Q: What does LDA give for Sc2PdNi3Al2 (P3m1) (remark: doubtful: the average over energy may be far from the value at the Fermi level itself, and can even change the other way)?
A: The near-Fermi-level density of states (DOS, window half-width ≈ 0.2 eV) is 0.712 states/eV per atom.

Q: What does r2SCAN give for MgLa2 (Cmcm) (+1% biaxial strain in the (001) plane, other dimensions held)?
A: The near-Fermi-level density of states (DOS, window half-width ≈ 0.2 eV) is 1.119 states/eV per atom, the total energy per atom referenced to zero strain is 1.342 meV per atom and the mean in-plane stress (negative in compression) is 0.660 GPa.